Calculated properties

Crystal & Symmetry & Case & Method & Remark & Result \\
\hline
MgMnCo2C & P4/mmm & - & r²SCAN & - & max. atomic-sphere spin moment m$_{s}$ 2.78 Bohr magnetons \\
Cr$_{3}$Si(100)/ZnP$_{2}$(001) interface & - & - & r2SCAN+rVV10 & - & shortest nearest-neighbour distance across the interface 2.28 Å; interface dipole -0.09 eV \\
monolayer MgCl$_{2}$ stacked on monolayer ZrNI & - & - & r2SCAN+rVV10 & - & interlayer binding energy 11.1 meV Å⁻²; vertical distance between the layers 3.62 Å; interface dipole -0.0618 eV \\
Fe2VS3 & P21/m & - & r2SCAN+rVV10 & - & max. atomic-sphere spin moment m$_{s}$ 2.94 Bohr magnetons \\
Np2O2Cl5 & Cmmm & - & HSE & - & computed spin-resolved band gap (one channel) 3.77 eV \\
KRbTeSe$_{4}$ & Cm, No. 8 & - & r2SCAN+rVV10 shifted to the HSE06 gap & - & computed excess of the optical onset over the energy gap 0.15 eV; energy at which direct absorption first reaches 10 per micrometre 2.03 eV; direct absorption coefficient at 589 nm 12 per μm; ideal solar cell efficiency η (thickness L = 0.5 μm, direct absorption) 25.2 % \\
SnLi$_{2}$I$_{4}$ & P$\bar{1}$, No. 2 & P$\bar{1}$ ordered phase & GGA-PBEsol & - & electron effective mass m* 0.48 m0 \\
amorphous Si22Sb12Se39Te27 & - & - & r2SCAN+rVV10 & a learned potential made the glass & average Born effective charge of Sb 2.34 e; average Born effective charge of Se -1.45 e; average Born effective charge of Si 2.28 e; average Born effective charge of Te -0.83 e \\
CuNi$_{5}$Ti$_{6}$ & P$\bar{1}$, No. 2 & - & r²SCAN & - & Ti 3d orbital occupancy per atom 3.0; centroid of the occupied Ti 3d PDOS (E$_{F}$ = 0) -2.04 eV; Ni 3d orbital occupancy per atom 8.8; centroid of the occupied Ni 3d PDOS (E$_{F}$ = 0) -2.45 eV; Cu 3d orbital occupancy per atom 9.6; centroid of the occupied Cu 3d PDOS (E$_{F}$ = 0) -3.60 eV \\
Mn5Ru3 & Pmmm & - & r²SCAN & - & plasma frequency ω$_{p}$ 3.70 eV; square root of the mean-square Fermi velocity 3.44 ×10⁵ m/s; ρλ 14.1 ×10⁻¹⁶ Ω m²; min. plasma freq. 3.27 eV; largest intraband plasma frequency 4.25 eV; best-axis ρλ 11.3 ×10⁻¹⁶ Ω m² \\
Pt$_{5}$GeSi & P4/mmm, No. 123 & - & r²SCAN & - & Ge-site V$_{zz}$ 2.08 ×10²¹ V/m²; η of the EFG at Ge 0.00; abs(C$_{Q}$) for Ge 9.85 MHz; highest zero-field quadrupole resonance frequency of the Ge nuclei 1.64 MHz; η of the EFG at Si 0.00 \\
Hf$_{2}$AsPS$_{2}$ & Imm2, No. 44 & - & r²SCAN & - & N(E$_{F}$) 0.15 per eV per atom \\